Simulation summary

Zn4Ni (I4/m) by r2SCAN -> interband contribution to ε_2 at 0.5 eV 68, interband contribution to ε_2 at 0.75 eV 55, interband contribution to ε_2 at 1 eV 41, interband contribution to ε_2 at 1.25 eV 31, interband contribution to ε_2 at 1.5 eV 25, interband contribution to ε_2 at 2 eV 26